DFT results

With HSE, we obtain for Hf on Si's site next to a vacancy of Si in beta-Si3N4 (P63/m) (remark: Hf_Si–v_Si(0) can rearrange into a lower defect; the host may rearrange around Hf_Si–v_Si(0); Hf_Si–v_Si can rearrange into a lower defect) a magnetic moment (q = 0) of 2 Bohr magnetons. With HSE, we obtain for Y on Hf's site next to interstitial Li in monoclinic HfO2 (P21/c) a magnetic moment (q = +1) of 1 Bohr magnetons and a magnetic moment (q = 0) of 0 Bohr magnetons. Calculations on the Sn_Ga-O_i associate in beta-gallium sesquioxide with HSE yield a magnetic moment (q = +2) of 1 Bohr magnetons and a magnetic moment (q = -1) of 0 Bohr magnetons. Calculations on the Si_Hf-Ti_Hf associate in zircon-type hafnium(IV) silicate with HSE (remark: another spin is within 0.1 eV) yield a magnetic moment (q = -2) of 0 Bohr magnetons. With HSE, we obtain for C on Si's site next to S on O's site in alpha-quartz SiO2 (P3221) (remark: C_Si–S_O(-2) can rearrange into a lower defect; some electrons of C_Si–S_O(-2) may be the host's own; C_Si–S_O can rearrange into a lower defect; the host may rearrange around C_Si–S_O(-2)) a magnetic moment (q = -2) of 0 Bohr magnetons. With HSE, we obtain for the O_C-N_i associate in 4H-carborundum (remark: O_C–N_i(0) can rearrange into a lower defect; O_C–N_i can rearrange into a lower defect) a magnetic moment (q = 0) of 1 Bohr magnetons. With HSE, we obtain for Mg on In's site next to a vacancy of In in bixbyite In2O3 (Ia-3) (remark: Mg_In–v_In(-4) may not be converged) a magnetic moment (q = -4) of 0 Bohr magnetons. With HSE, we obtain for C on O's site next to Nb on Zr's site in monoclinic ZrO2 (P21/c) a magnetic moment (q = +3) of 0 Bohr magnetons, a magnetic moment (q = -1) of 0 Bohr magnetons and a magnetic moment (q = -2) of 1 Bohr magnetons.